Calculated properties

| Crystal | Symmetry | Theory | Formation energy [eV atom⁻¹] |
|---|---|---|---|
| Ni2Pt8Ga | C2/m, #12 | r2SCAN | -0.19 |